Computed values

PBE+D3(BJ) run on rhombohedral HfZrN2I2 (R3m, rhombohedral) finished: volume of the conventional unit cell (hexagonal axes, 18 atoms) = 367.7 Å³
r²SCAN run on α-Zn2V2O7 (C2/c) finished: unit cell volume (Z = 4) = 579.3 Å³, volume per atom = 13.17 Å³
GFN1-xTB (tight binding) run on orthorhombic HfTi3O8 (hafnium titanium oxide) (Pmmm, orthorhombic) finished: unit cell volume = 117.1 Å³, number of atoms in the cell = 12, volume per atom = 9.762 Å³
r²SCAN run on monoclinic In3GaN4 (indium gallium nitride) (Pm, monoclinic) finished: unit cell volume (8 atoms) = 116.1 Å³
r²SCAN run on orthorhombic CoFe2O4 (cobalt iron oxide) (Imma, orthorhombic) finished: cell volume V = 287.8 Å³, number of atoms in the cell = 28
PBE run on trigonal CaAl2Si2O8 (P-3c1, trigonal) finished: volume of the unit cell = 343.9 Å³, number of atoms in the cell = 26
r²SCAN run on trigonal intermetallic AcScZn2Al2 (P-3m1, trigonal) finished: unit cell volume (6 atoms) = 131.2 Å³, volume per atom = 21.87 Å³
GFN1-xTB (tight binding) run on CoNi3Si8 (Cmmm) finished: cell volume (24 atoms) = 349.0 Å³, volume per atom = 14.54 Å³
PBEsol run on tetragonal CaSrO2 (calcium strontium oxide) (P4/mmm, tetragonal) finished: conventional cell volume (4 atoms) = 69.01 Å³, volume per atom = 17.25 Å³
PET-MAD-S 1.6 (machine-learned potential) run on AuCuSn2 (Pmma) finished: unit cell volume = 167.4 Å³, number of formula units Z = 2
optPBE-vdW run on orthorhombic Sr4CuNi3Ge2Si2 (Fmm2, orthorhombic) (remark: doubtful: it relaxed to a cell whose proportions differ from the given one's by over 8%) finished: conventional cell volume (48 atoms) = 1132 Å³
rev-vdW-DF2 run on VSn3Se8 (P2/m) finished: cell volume V (Z = 1) = 294.5 Å³
PBE run on W4Ag (I4/m) finished: volume of the conventional unit cell (Z = 2) = 164.8 Å³
PET-OMat-S (machine-learned potential) run on wurtzite CdTe (P63mc) finished: conventional cell volume (Z = 2) = 145.5 Å³, volume per atom = 36.37 Å³
PET-OMat-S (machine-learned potential) run on SbRhF6 (R-3) finished: cell volume (hexagonal axes) = 393.7 Å³, number of formula units Z = 3
optB86b-vdW run on monoclinic La2Lu2TeSe5 (Cm, monoclinic) finished: unit cell volume = 545.8 Å³, number of formula units Z = 2
SevenNet-l3i5+D3(BJ) (machine-learned potential) run on STAS (Sr3Al3Si2TaO14) finished: volume of the conventional unit cell (23 atoms) = 296.0 Å³
r²SCAN run on AlB2-type MnB2 finished: unit cell volume (3 atoms) = 23.61 Å³
r²SCAN run on Ni21Sn2P6 (Fm-3m) finished: unit-cell volume = 1333 Å³, number of formula units Z = 4, volume per atom = 11.49 Å³
r²SCAN run on orthorhombic InNbWN4 (indium niobium tungsten nitride) (Pmma, orthorhombic) finished: volume of the unit cell (14 atoms) = 173.3 Å³, volume per atom = 12.38 Å³
PBEsol run on orthorhombic intermetallic Ti4Cu3Ag3 (Amm2, orthorhombic) (remark: not the ground state) finished: unit cell volume (20 atoms) = 301.4 Å³
r²SCAN+D3(BJ) run on orthorhombic B6N5P (Amm2, orthorhombic) finished: unit cell volume (24 atoms) = 241.0 Å³
r²SCAN run on trigonal BaCa2Te3 (barium calcium telluride) (P-3m1, trigonal) finished: unit cell volume = 216.5 Å³, number of formula units Z = 1, volume per atom = 36.08 Å³
r²SCAN run on orthorhombic Hf3Co3Ni3In2Ga (Imm2, orthorhombic) finished: cell volume (Z = 2) = 355.7 Å³
rev-vdW-DF2 run on rhombohedral GeSi4C4Sn (R3m, rhombohedral) finished: volume of the unit cell (hexagonal axes) = 402.4 Å³, number of formula units Z = 3, volume per atom = 13.41 Å³
r²SCAN run on orthorhombic YWN3 (yttrium tungsten nitride) (Iba2, orthorhombic) finished: volume of the unit cell (160 atoms) = 2147 Å³, volume per atom = 13.42 Å³
MACE-MPA-0 (machine-learned potential) run on orthorhombic TiNbO4 (titanium niobium oxide) (Cmmm, orthorhombic) finished: unit cell volume = 138.3 Å³, number of atoms in the cell = 12
r²SCAN run on monoclinic Na2Te5 (sodium telluride) (C2/m, monoclinic) finished: volume of the conventional unit cell (14 atoms) = 477.8 Å³
r²SCAN run on orthorhombic intermetallic PrNi4Ru (Cmmm, orthorhombic) finished: cell volume V = 177.1 Å³, number of formula units Z = 2, volume per atom = 14.76 Å³
r²SCAN run on cubic Th3P4 (thorium phosphide) (I-43d, cubic) finished: conventional cell volume (28 atoms) = 652.7 Å³
PBEsol run on orthorhombic Pd5In2Ge (palladium indium germanide) (Pbam, orthorhombic) finished: unit cell volume (Z = 2) = 253.3 Å³
SevenNet-l3i5+D3(BJ) (machine-learned potential) run on tetragonal SrMgO2 (strontium magnesium oxide) (P4/mmm, tetragonal) finished: volume of the unit cell = 55.50 Å³, number of formula units Z = 1